When LiHg₂AlCl₆ (space group #1) (window: 120 400) is calculated with PBEsol, the strongest Raman line between 120 and 400 cm⁻¹ is 153 cm⁻¹, the scattering efficiency of the strongest Raman line between 120 and 400 cm⁻¹ is 715.6 10⁻⁹ per cm and steradian, the scattering efficiency of all the Raman lines between 120 and 400 cm⁻¹, longitudinal ones aside is 1481.2 10⁻⁹ per cm and steradian, the share of the strongest Raman line between 120 and 400 cm⁻¹ in the spectrum's area is 42 % and the highest vibration at Γ, without the longitudinal shift is 509 cm⁻¹.
When GeBrF (space group #14) (window: 120 400) is calculated with r2SCAN+D4, the strongest Raman line between 120 and 400 cm⁻¹ is 210 cm⁻¹, the scattering efficiency of the strongest Raman line between 120 and 400 cm⁻¹ is 924.3 10⁻⁹ per cm and steradian, the scattering efficiency of all the Raman lines between 120 and 400 cm⁻¹, longitudinal ones aside is 1421.8 10⁻⁹ per cm and steradian, the share of the strongest Raman line between 120 and 400 cm⁻¹ in the area of all above 50 cm⁻¹, longitudinal ones aside is 35 % and the highest vibration at Γ, without the longitudinal shift is 426 cm⁻¹.
When TiOF₂ (space group #12) (window: 120 400) is calculated with r2SCAN, the strongest Raman line between 120 and 400 cm⁻¹ is 149 cm⁻¹, the scattering efficiency of the strongest Raman line between 120 and 400 cm⁻¹ is 334.0 10⁻⁹ per cm and steradian, the scattering efficiency of all the Raman lines between 120 and 400 cm⁻¹, longitudinal ones aside is 1074.9 10⁻⁹ per cm and steradian, the share of the strongest Raman line between 120 and 400 cm⁻¹ in the area of all above 50 cm⁻¹, longitudinal ones aside is 21 % and the highest vibration at Γ, without the longitudinal shift is 772 cm⁻¹.
When SnS₈F₂ (space group #1) is calculated with r2SCAN (remark: with a line 99% as strong at 227 cm⁻¹), the strongest Raman line between 120 and 400 cm⁻¹ is 159 cm⁻¹.